Simulation summary

compound & space group & system & method & remark & thermoelectric power at 900 K and a carrier density of 1e+18 cm⁻³ [uV/K] & thermoelectric power at 900 K and a carrier density of 1e+19 cm⁻³ [uV/K] & thermoelectric power at 900 K and a carrier density of 1e+20 cm⁻³ [uV/K] & thermoelectric power at 900 K and a carrier density of 1e+21 cm⁻³ [uV/K] \\
\hline
Ca$_2$ZnWN$_4$ & Pmn2$_1$ & holes & r2SCAN+SOC & The holes are so heavy that they may hop rather than move in bands, which the calculation assumes & 874 & 675 & 477 & 279 \\